We ran a learned potential, harmonic, at constant volume, on a structure that the potential relaxed and DFT didn't on orthorhombic Ta2FeNiH6 (Amm2) (element: H) and found that its harmonic heat capacity at 298 K by a learned potential is 122 J/(mol K).

We ran a learned potential, harmonic, at constant volume, on a structure that the potential relaxed and DFT didn't on tetragonal BaPt2Al2 (I4/mmm) and found that its harmonic heat capacity at 298 K by a learned potential is 117.0 J/(mol K).